DFT results

LuFeI (P-3m1) (double counting: following, kelvin: 600) was studied in PBEsol+DMFT at 600 K, where its magnetic-ion contribution to the states at the poorer edge of the DMFT gap (0 if there is no gap or a wide band sets it) equals 0.0 % and its electronic heat capacity coefficient by DMFT equals 12.3 mJ/(mol K²).